Calculations on Zr4Fe3Rh [Pmmm] with DFT (r2SCAN) yield a ρ<sub>calc</sub> of 7.83 g cm⁻³.
Calculations on non-crystalline tin indium aluminum oxide (In/(Sn+In+Al) = 0.19, Al/(Sn+In+Al) = 0.18) with r2SCAN+rVV10 (remark: a learned potential made the glass) yield a volumetric mass density of 6.190 g cm⁻³, a Young modulus of 127.508 GPa, a mean cationic coordination number ⟨CN⟩ of 5.651, an average nearest-neighbor bond length of 2.049 Å and a formation energy per atom (E<sub>form</sub>) of -1.979 eV atom⁻¹.